DFT results

1. Au2Ti (I4/mmm): BLYP spin moment of Ti 0.55 μB
2. AuOSbSe (P21): r2SCAN volume 25.7 Å³ per atom
3. Al3GaY2Zn4 (P-4m2): r2SCAN unscreened plasma energy of free electrons 4.69 eV, least unscreened plasma energy over polarisations 3.85 eV, lowest plasmon 13.79 eV, sunlight absorbed by an opaque piece 41 %, daylight through a 10 nm film 16 %, width of hyperbolic range 0.00 eV
4. FeSiU (Pnma): r2SCAN density 10.8 g/cm³
5. BCu2Mg2Pd4 (I4/mmm): r2SCAN shear modulus 41.9 GPa, Young's modulus 114 GPa, Poisson ratio 0.37, density 8.20 g/cm³, hydrostatic bulk modulus 142 GPa, universal anisotropy index 0.36
6. Ti2Cd (C2/m): HSEsol calculated band gap 0.00 eV
7. wurtzite SeZn (P63mc), nitrogen atom occupying a selenium lattice site (N_Se): r2SCAN with HSE06 band edges transition level above valence band (0/-1) 0.11 eV, transition level below conduction band (0/-1) 2.35 eV [experiment: SeZn (F-43m): defect level above the valence band = 103 meV, or 0.103 eV (for N, acceptor, ion-implanted, photoluminescence); SeZn (phase not stated): defect level above the valence band = 110 meV (for N, 10 K, acceptor, approximate, low temperature, electronic Raman)]
8. NbS4W (P-6m2): rev-vdW-DF2 volume 18.6 Å³ per atom
9. non-crystalline Te33.33O66.67, hydrogen interstitial (H_i), mean over sites: r2SCAN (remark: the same calculation in HSE06 failed its lab check; a learned potential made the glass) transition level above valence band (+1/0) 2.43 eV, transition level above valence band (0/-1) 1.54 eV, transition level above valence band (+1/-1) 1.98 eV
10. F6Li2Zr (P21/c): r2SCAN field gradient Vzz (Zr) -9.59 ×10²¹ V/m², field gradient's asymmetry (Zr) 0.62, quadrupole coupling size (Zr) 40.8 MHz, highest NQR line (Zr) 11.5 MHz
11. non-crystalline 54La2O3-46Al2O3 (mol%): r2SCAN+rVV10 (remark: a learned potential made the glass) harmonic heat capacity (500 K) 0.497 J/(g K), harmonic heat capacity (600 K) 0.514 J/(g K)
12. β-GaS (P63/mmc), +3.6% shear strain between [1-100] and [0001]: LDA lowest optical phonon at the zone centre (negative if imaginary) 19.52 cm⁻¹